Crystal  Symmetry  System  Theory  Remark  Result
PrCo9Si4  I4/mcm  -  r²SCAN  -  distance between nearest cobalt atoms 2.27 Å; first-neighbor distance r(Co–Si) 2.31 Å; first-neighbor distance r(Pr–Co) 3.14 Å
LuCuO2  P63/mmc  -  r²SCAN  -  D_calc 7.76 g cm⁻³; formation energy ΔE_cp relative to the most competing phases 31 meV atom⁻¹; E_coh 6.05 eV atom⁻¹
Ti4GeP6O24  R3, #146  -  r²SCAN+U  -  V_zz(Ge) -15.6 ×10²¹ V/m²; (V_xx − V_yy)/V_zz at the Ge site 0.00; absolute value of the nuclear quadrupole coupling constant of germanium 73.9 MHz; highest NQR transition frequency for Ge 12.3 MHz
LiTlUSe3  Cmcm  -  r²SCAN+rVV10  -  effective hole mass along the crystallographic c axis 3.6 mₑ; hole effective mass along the a axis 4.1 mₑ; b-axis hole effective mass 6.8 mₑ
Ti4C2N  Cmmm, #65  -  r²SCAN  -  magnetic moment per atom 0.00 μB/atom
AuBiO2  P2_1/m, #11  -  r²SCAN  -  bulk modulus B_0 62 GPa
Ru3Ti2As2  R3m, #160  p-type transport  r²SCAN with spin–orbit coupling  The undoped crystal's own electrons and holes change the coefficient by 10 μV/K or more up to 10¹⁸ per cm³ at 600 K and up to 10¹⁹ at 900 K, and the second set's often at heavier doping and lower temperature too. Those values hang on the gap, and on giving electrons and holes the same relaxation time. r2SCAN usually makes a gap too narrow. HSE06 gives these bands a gap of 0.86 eV  peak thermoelectric power factor per relaxation time at 300 K for a thermopower magnitude of 100 μV/K or more 6.8 ×10¹⁰ W/(m K² s)
La2SbS5  P-1, #2  -  r²SCAN  -  cell volume per atom 26.0 Å³ per atom